Computed values

compound; symmetry; theory; volume of the unit cell (16 atoms) [Å³]; volume per atom [Å³]
orthorhombic BaCaAg4Ge2S8; P222, orthorhombic; r²SCAN; 362.7; 22.67